{"compound": "GeSe", "system": "sheet", "method": "optB86b-vdW", "calculated band gap [eV]": 1.07}
{"compound": "orthorhombic Ba4GeTe2", "space_group": "Cmcm, #63", "method": "HSE06", "calculated band gap [eV]": 0.54}
{"compound": "rhombohedral LiNbWO6", "space_group": "R3, #146", "method": "HSE06", "calculated band gap [eV]": 4.47}
{"compound": "KSb(BF4)F3", "space_group": "R3m", "method": "HSE06", "calculated band gap [eV]": 6.93}
{"compound": "arsenic(III) iodide (AsI3)", "system": "freestanding sheet, in-plane strain: +0.5%, biaxial", "method": "HSE06@PBE", "calculated band gap [eV]": 2.92}
{"compound": "hexagonal Th6PaRu3", "space_group": "P63mc, #186", "method": "LDA", "calculated band gap [eV]": 0.00}
{"compound": "Al(SO4)F", "space_group": "Pnna", "method": "HSE06", "calculated band gap [eV]": 8.54}
{"compound": "Zn2STe", "space_group": "P-4m2", "system": "-1.5% biaxial strain in the (001) plane", "method": "HSEsol", "calculated band gap [eV]": 1.77, "measured": "unstrained ZnS0.5Te0.5 (alloy): band gap 2.36 eV"}
{"compound": "triclinic Na2SiSe3", "space_group": "P-1, #2", "method": "HSE06", "calculated band gap [eV]": 3.19}
{"compound": "orthorhombic BC2As", "space_group": "Pmm2, #25", "system": "+2% equibiaxial strain in (100), other strain components zero", "method": "PBE", "calculated band gap [eV]": 0.00}
{"compound": "RbCuF3", "space_group": "Pm-3m", "system": "on the lattice of RbFeF3", "method": "SCAN", "calculated band gap [eV]": 0.00}
{"compound": "orthorhombic Ba6HfTi5O18", "space_group": "Amm2, #38", "method": "r2SCAN+rVV10", "calculated band gap [eV]": 2.80}
{"compound": "monoclinic Ba3N2(CN2)2", "space_group": "C2/m, #12", "method": "r2SCANh", "calculated band gap [eV]": 1.41}
{"compound": "antifluorite Na2S", "space_group": "Fm-3m", "method": "evGW0", "calculated band gap [eV]": 4.80}
{"compound": "triclinic S2O3Cl4", "space_group": "P-1, #2", "system": "spin-restricted", "method": "r2SCAN+D4", "calculated band gap [eV]": 2.97}
{"compound": "pilsenite (Bi4Te3)", "system": "(11-20) surface plane, 6.7 Å thick film", "method": "HSEsol", "remark": "doubtful: the step to a band edge, which was taken from another method's bands, may not hold here", "calculated band gap [eV]": 0.00}